{"formula": "tetragonal AlZr2SiTe2", "sg": "P-4m2, No. 115", "xc": "r2SCAN", "mean surface energy of the equilibrium shape [J/m²]": 0.41, "share of the equilibrium shape on its main form of face [%]": 72, "flatness of the equilibrium shape": 5.84, "elongation of the equilibrium shape": 1, "sphericity of the equilibrium shape": 0.59, "formation energy of a 5 nm particle [eV per atom]": -0.685}